Calculated properties

Calculations on the junction between bismuth scandate and strontium hafnate, pseudomorphic on SrHfO3(001) with a dielectric-dependent hybrid+SOC yield a VBM of BiScO3 relative to SrHfO3 of 1.117 eV, a computed E_g(BiScO3) of 3.441 eV and a computed E_g(SrHfO3) of 6.437 eV.
With a dielectric-dependent hybrid+SOC, we obtain for KNbO3/K0.5Ag0.5NbO3 on SrTiO3(001) a VBM of KNbO3 relative to K0.5Ag0.5NbO3 of -0.515 eV, a computed E_g(KNbO3) of 2.983 eV and a computed E_g(K0.5Ag0.5NbO3) of 2.588 eV.
With HSE06+SOC, we obtain for the junction between In0.9375Ga0.0625As0.3125Sb0.6875 and In0.6875Ga0.3125As0.25Sb0.75, pseudomorphic on In0.375Al0.625Sb(110) (remark: a layer has next to no gap) a VBM of In0.9375Ga0.0625As0.3125Sb0.6875 relative to In0.6875Ga0.3125As0.25Sb0.75 of 0.010 eV.
With HSE06+SOC, we obtain for the junction between Mg0.8125Zn0.1875S and GaP0.375As0.625, pseudomorphic on GaP0.375As0.625(110) a VBM of Mg0.8125Zn0.1875S relative to GaP0.375As0.625 of -2.295 eV, a computed E_g(Mg0.8125Zn0.1875S) of 4.230 eV and a computed E_g(GaP0.375As0.625) of 1.818 eV.
With HSE06+SOC, we obtain for the junction between germanium and ZnTe0.3125Se0.6875, pseudomorphic on GaAs(110) a VBM of Ge relative to ZnTe0.3125Se0.6875 of 0.991 eV, a computed E_g(Ge) of 0.711 eV and a computed E_g(ZnTe0.3125Se0.6875) of 1.943 eV.
With HSE06+SOC, we obtain for the junction between aluminum nitride and Ga0.125Al0.875N, pseudomorphic on AlN(0001) (remark: this method failed a lab check: barrier for holes) a VBM of AlN relative to Ga0.125Al0.875N of -0.052 eV.
Calculations on the junction between β-AlGaO3 and β-Al1.5In0.25Ga0.25O3, pseudomorphic on β-AlGaO3(001) with a dielectric-dependent hybrid+SOC (remark: this method failed a lab check: barrier for holes) yield a VBM of β-AlGaO3 relative to β-Al1.5In0.25Ga0.25O3 of 0.096 eV.
With a dielectric-dependent hybrid+SOC, we obtain for the junction between β-Ga1.75In0.25O3 and β-Ga1.5In0.5O3, pseudomorphic on β-Ga1.75In0.25O3(010) (remark: this method failed a lab check: barrier for holes) a VBM of β-Ga1.75In0.25O3 relative to β-Ga1.5In0.5O3 of -0.0683 eV.